Computed values

Crystal, Space group, Theory, Remark, Result
CuGaGeS4, I-4, DFT (r2SCAN), signs depend on the cell's orientation, ionic Pockels tensor component r41^ion -0.73 pm/V; ionic Pockels tensor component r63^ion -0.81 pm/V; ionic Pockels tensor component r13^ion 0.01 pm/V; ionic Pockels tensor component r51^ion 0.19 pm/V
CH3NH3AsO2·H2O, P21, r2SCAN and r2SCAN+rVV10, signs depend on the cell's orientation, ionic Pockels tensor component r22^ion -0.62 pm/V; ionic Pockels tensor component r63^ion -0.31 pm/V; ionic Pockels tensor component r43^ion 0.42 pm/V; ionic Pockels tensor component r32^ion 0.40 pm/V; ionic Pockels tensor component r52^ion -0.11 pm/V; ionic Pockels tensor component r12^ion 0.18 pm/V
beta-NaFeO2-type lithium indium diselenide, -, r2SCAN and r2SCAN+rVV10, signs depend on the cell's orientation, ionic Pockels tensor component r33^ion -0.05 pm/V; ionic Pockels tensor component r23^ion 0.40 pm/V; ionic Pockels tensor component r51^ion 0.23 pm/V; ionic Pockels tensor component r13^ion -0.04 pm/V; ionic Pockels tensor component r42^ion -0.04 pm/V
AgScTe2, R3m, r2SCAN and r2SCAN+rVV10, signs depend on the cell's orientation, ionic Pockels tensor component r33^ion -0.26 pm/V; ionic Pockels tensor component r22^ion -0.40 pm/V; ionic Pockels tensor component r13^ion -0.63 pm/V; ionic Pockels tensor component r51^ion -0.53 pm/V
Mg3ZnSe4, P-43m, r2SCAN and r2SCAN+rVV10, signs depend on the cell's orientation, ionic Pockels tensor component r41^ion 0.37 pm/V
BiTiNbO6, P1, DFT (r2SCAN), signs depend on the cell's orientation, ionic Pockels tensor component r13^ion -3.49 pm/V; ionic Pockels tensor component r42^ion -3.33 pm/V; ionic Pockels tensor component r22^ion 2.93 pm/V; ionic Pockels tensor component r23^ion -2.48 pm/V; ionic Pockels tensor component r32^ion 2.30 pm/V; ionic Pockels tensor component r63^ion 2.05 pm/V
AlPO4, P21, DFT (r2SCAN), signs depend on the cell's orientation, ionic Pockels tensor component r61^ion -0.06 pm/V; ionic Pockels tensor component r12^ion 0.01 pm/V; ionic Pockels tensor component r52^ion 0.11 pm/V; ionic Pockels tensor component r63^ion 0.02 pm/V
BiScS3, R3c, DFT (r2SCAN), signs depend on the cell's orientation, ionic Pockels tensor component r13^ion 5.33 pm/V; ionic Pockels tensor component r33^ion 4.45 pm/V; ionic Pockels tensor component r22^ion 4.21 pm/V; ionic Pockels tensor component r51^ion 3.32 pm/V
ScAl3N4, Cm, DFT (r2SCAN), signs depend on the cell's orientation, ionic Pockels tensor component r23^ion -0.61 pm/V; ionic Pockels tensor component r42^ion -0.47 pm/V; ionic Pockels tensor component r53^ion -0.52 pm/V; ionic Pockels tensor component r31^ion -0.42 pm/V; ionic Pockels tensor component r11^ion -0.61 pm/V; ionic Pockels tensor component r33^ion 0.55 pm/V
NaSm3GeS7, P63, DFT (r2SCAN), signs depend on the cell's orientation, ionic Pockels tensor component r13^ion 1.73 pm/V; ionic Pockels tensor component r33^ion -1.06 pm/V; ionic Pockels tensor component r41^ion -0.14 pm/V; ionic Pockels tensor component r51^ion 0.24 pm/V